Computed values

HISS run on strontium scandium oxide Sr2Sc2O5 [P4/mmm, #123] finished: theoretical minimum direct band gap = 4.186 eV